DFT results

Within HSE06, ScAgS2 (R-3m) is found to have a computed band-gap energy of 2.45 eV.

Experimentally, LuN (Fm-3m) has a formation enthalpy of -339 kJ/mol (rock salt). Within HSE06, rock-salt lutetium mononitride is found to have a formation energy from the elements of -1.87 eV atom⁻¹.

Within r2SCAN+U, BaSn2VF8 (P-1) is found to have a modulus of rigidity of 20.1 GPa, a Young's modulus E of 50.4 GPa, a Poisson's ratio of 0.25, a ρ_calc of 4.89 g/cc, a K of 30.3 GPa and a universal anisotropy index A^U of 1.6.

Within HSE06, Zn at the Al position (Zn_Al) in Cu2Al2S3Se (C2, No. 5) (site fraction 1/8) is found to have a substitution energy of 1.97 eV.

Within HSE06, Bi3AlSe6 (Cmc21, No. 36) is found to have a computed smallest direct gap of 1.70 eV, a computed band gap with SOC of 1.14 eV and a computed lowest direct energy gap with spin–orbit effects of 1.23 eV.

Within r²SCAN, C14 TmMg2 is found to have an ε2 at 0.5 eV excluding the intraband (Drude) term of 126, an ε2 at 0.75 eV excluding the intraband (Drude) term of 61, an ε2 at 1 eV excluding the intraband (Drude) term of 33, an ε2 at 1.25 eV excluding the intraband (Drude) term of 16, an ε2 at 1.5 eV excluding the intraband (Drude) term of 9.2 and an ε2 at 2 eV excluding the intraband (Drude) term of 8.7.

Within r2SCAN+U, CsEuMnO3 (Cmcm, No. 63) is found to have an average Cs Bader charge of 0.83 e, an average Eu Bader charge of 1.93 e, an average Mn Bader charge of 1.39 e and an average O Bader charge of -1.38 e.

Within r²SCAN, Mg2InSn2 (P4/mbm, No. 127) is found to have a σ_abs/V for a small spherical nanoparticle in water at λ = 400–700 nm of 9.2 μm²/μm³ and a σ_abs/V for a small spherical nanoparticle in water at λ = 700–1350 nm of 2.5 μm²/μm³.

Within r²SCAN, YbMgPd (Pnma, No. 62) is found to have a R(450 nm) of 61 %, a R(550 nm) of 67 %, a R(633 nm) of 67 % and a R(650 nm) of 68 %.

Na2Au2Zn (Immm, No. 71) was studied in r²SCAN, where its unscreened free-electron (Drude) plasma energy equals 6.35 eV, its unscreened plasma energy (minimum over polarisation directions) equals 4.65 eV, its lowest plasmon energy equals 7.57 eV, its −Re(ε)/Im(ε) at a wavelength of 633 nm equals 2.0, its solar absorptance αs (opaque) equals 27 % and its fraction of daylight transmitted by a 10-nm-thick film equals 50 %.

ErTi2Ga4 (I4/mmm, No. 139) was studied in r²SCAN, where its ε2 at 3 eV excluding the intraband (Drude) term equals 13 and its ε2 at 5 eV excluding the intraband (Drude) term equals 13.

Within r²SCAN, CaHg3 (P63/mmc, No. 194) is found to have a compression modulus of 44 GPa.

Within r²SCAN, Hf2ZnN (R-3m, No. 166) ((0001)-plane biaxial strain: +1.2%) is found to have a lowest q = 0 optical phonon frequency ν_opt (minus sign if imaginary) of 112.1 cm^-1.

Experiment gives CrSb2 (Pnnm) an ordered moment of 1.94 μB (marcasite/loellingite type, for Cr, 4 K, neutron diffraction). Within vdW-DF2, chromium diantimonide (Pnnm, No. 58) is found to have a Cr spin moment of 2.78 μB.

Within r²SCAN, Ba3LaAl8 (R3m, No. 160) is found to have a La-site Vzz of 1.05 ×10²¹ V/m², a (Vxx − Vyy)/Vzz at the La site of 0.00, an unsigned quadrupole coupling constant (QCC) of La of 5.21 MHz and a highest nuclear quadrupole resonance frequency of lanthanum of 1.12 MHz.

Within r²SCAN, MgAu2SnS4 (102) (P-42m, No. 111) (remark: perhaps lowered by a distortion) is found to have an E_surf of 0.20 J/m2.